Computed values

W2Se3S (Cm); SevenNet-0+D3(BJ) (machine-learned potential); unit cell volume (24 atoms) 468.6 Å³
Ti2IrPtNi2Ga2 (P-4m2); SOGGA; unit cell volume 107.5 Å³; number of formula units Z 1; volume per atom 13.44 Å³
La12MgNi6 (Im-3); DFT (r2SCAN); unit cell volume 1078 Å³; number of atoms in the cell 38; volume per atom 28.38 Å³
Zn2TiGeO6 (R3); DFT-PBEsol; unit cell volume (hexagonal axes, Z = 3) 296.3 Å³; volume per atom 9.876 Å³
orthorhombic MnNiGe; DFT-PBE; unit cell volume 156.2 Å³; number of formula units Z 4
Zn2Sn2S3Se (Cm); SevenNet-l3i5 (machine-learned potential); unit cell volume 387.5 Å³; number of atoms in the cell 16
Rb2KNaS4 (P-6m2); r2SCAN+rVV10; unit cell volume 243.8 Å³; number of formula units Z 1
Gd2IrAu3Ga4 (P4mm); DFT (r2SCAN); unit cell volume (10 atoms) 194.2 Å³; volume per atom 19.42 Å³
VPdPt (Fddd); DFT-PBEsol; unit cell volume 671.9 Å³; number of atoms in the cell 48
RbAlPH (P6_3mc); SCAN; unit cell volume (8 atoms) 172.2 Å³
Ca3Cd3H2 (P4mm); DFT (r2SCAN); unit cell volume (8 atoms) 171.8 Å³
AlIn3AsSb3 (R3m); DFT (LDA); unit cell volume (hexagonal axes) 737.4 Å³; number of formula units Z 3; volume per atom 30.72 Å³